DFT results

Crystal; Symmetry; Theory; Result
Sr2NiWO6; I4/m; DFT (r2SCAN); "conventional cell volume 245.6 Å³; number of formula units Z 2; volume per atom 12.28 Å³"
Ag4GaIr3O32S8; P-1, triclinic; r2SCANh; "volume of the conventional unit cell (Z = 1) 600.0 Å³; volume per atom 12.50 Å³"
Co2FeSe4; C2/m, monoclinic; DFT (r2SCAN); "volume of the conventional unit cell 241.1 Å³; number of formula units Z 2"
NbP2Ta; P3m1, trigonal; DFT (PBEsol); "cell volume V 75.07 Å³; number of formula units Z 1"